Computed values

[r²SCAN] PtPdZr6 in No. 139: average Bader charge of Zr = 0.57 e, average Bader charge of Pd = -1.42 e, average Bader charge of Pt = -1.98 e
[r²SCAN] HfNi2Zn3 in P6/mmm: average Bader charge of Hf = 1.61 e, average Bader charge of Ni = -0.65 e, average Bader charge of Zn = -0.10 e
[r²SCAN] Nb5Ta6Ti in No. 71: average Bader charge of Ti = 1.04 e, average Bader charge of Ta = -0.20 e, average Bader charge of Nb = 0.04 e
[r²SCAN] Co2Fe2V2GeSi in No. 115: average Bader charge of V = 1.04 e, average Bader charge of Fe = -0.40 e, average Bader charge of Co = -0.39 e, average Bader charge of Ge = -0.35 e, average Bader charge of Si = -0.16 e
[r²SCAN] Ir5Rh in No. 65: average Bader charge of Rh = 0.13 e, average Bader charge of Ir = -0.03 e
[r²SCAN] Ga2Ni9Mn in No. 123: average Bader charge of Mn = 0.69 e, average Bader charge of Ni = -0.18 e, average Bader charge of Ga = 0.45 e
[r²SCAN] AgRuP2O8 in No. 12: average Bader charge of Ag = 0.99 e, average Bader charge of Ru = 2.16 e, average Bader charge of P = 3.87 e, average Bader charge of O = -1.36 e
[r²SCAN] Co2Fe5 in No. 12: average Bader charge of Fe = 0.08 e, average Bader charge of Co = -0.19 e
[r²SCAN] GaTcTi2 in No. 123: average Bader charge of Ti = 1.24 e, average Bader charge of Tc = -1.43 e, average Bader charge of Ga = -1.05 e
[r²SCAN+U] perovskite CrInO3: average Bader charge of In = 1.97 e, average Bader charge of Cr = 1.87 e, average Bader charge of O = -1.28 e
[r²SCAN] half-Heusler SnAuSc in No. 216: average Bader charge of Sc = 1.64 e, average Bader charge of Au = -1.66 e, average Bader charge of Sn = 0.01 e
[r²SCAN] IrMgSr3O6 in No. 167: average Bader charge of Sr = 1.58 e, average Bader charge of Mg = 1.74 e, average Bader charge of Ir = 1.59 e, average Bader charge of O = -1.35 e
[r²SCAN] Cu2Sr3O6 in No. 139: average Bader charge of Sr = 1.60 e, average Bader charge of Cu = 1.27 e, average Bader charge of O = -1.22 e
[r²SCAN+rVV10] Cs2SbAs2 in No. 69: average Bader charge of Cs = 0.74 e, average Bader charge of Sb = -0.27 e, average Bader charge of As = -0.60 e
[r²SCAN+rVV10] iodosyl trifluoride in No. 19: average Bader charge of I = 3.06 e, average Bader charge of O = -1.08 e, average Bader charge of F = -0.66 e
[r²SCAN+rVV10] diphosphorus trisulfide in No. 14: average Bader charge of P = 0.87 e, average Bader charge of S = -0.58 e
[r²SCAN] Rh3NiCa2Si4 in No. 115: average Bader charge of Ca = 1.41 e, average Bader charge of Ni = -0.37 e, average Bader charge of Rh = -1.43 e, average Bader charge of Si = 0.46 e
[r²SCAN+rVV10] ScCl5 in No. 10: average Bader charge of Sc = 2.02 e, average Bader charge of Cl = -0.40 e
[r²SCAN+rVV10] PaNa5Te5 in No. 12: average Bader charge of Na = 0.85 e, average Bader charge of Pa = 1.97 e, average Bader charge of Te = -1.24 e
[r²SCAN+rVV10] C12H8F6O3 in No. 2: average Bader charge of C = 0.53 e, average Bader charge of H = 0.15 e, average Bader charge of O = -1.16 e, average Bader charge of F = -0.67 e
[r²SCAN+rVV10] CuCs5P2 in No. 194: average Bader charge of Cs = 0.66 e, average Bader charge of Cu = -0.17 e, average Bader charge of P = -1.56 e
[r²SCAN] PtNi7Fe4 in No. 2: average Bader charge of Fe = 0.41 e, average Bader charge of Ni = -0.12 e, average Bader charge of Pt = -0.81 e
[r²SCAN] Zn2Ag2Ba3 in No. 71: average Bader charge of Ba = 1.10 e, average Bader charge of Ag = -1.14 e, average Bader charge of Zn = -0.52 e
[r²SCAN] ThCr2Si2-type Pd2BaAs2 in No. 139: average Bader charge of Ba = 1.30 e, average Bader charge of Pd = -0.27 e, average Bader charge of As = -0.38 e